First-principles data

According to HSEsol, BBN (Cmc21) has a cell volume V (56 atoms) of 776.7 Å³ and a volume per atom of 13.87 Å³.

According to r2SCAN+rVV10, RuVO5 (P21/c) has a cell volume V of 289.8 Å³ and a number of atoms in the cell of 28.